Crystal	Space group	Functional	Result
cubic PbPd2Sc	Fm-3m, no. 225	DFT-r2SCAN	cell volume V (16 atoms) 292.5 Å³
fcc copper	-	DFT (LDA)	cell volume V (4 atoms) 43.44 Å³; volume per atom 10.86 Å³